Computed values

formula; space group; theory; total magnetic moment per atom [μB per atom]
La2Ir4BiSb3; P-4m2; r²SCAN; 0.1
AlInNa2Te4; I-4, no. 82; HSEsol; 0.0
CdCeKSe3; Cmcm, no. 63; r2SCAN+rVV10; 0.0
Re4LaGe2; Pnnm, no. 58; GGA-PBEsol; 0.0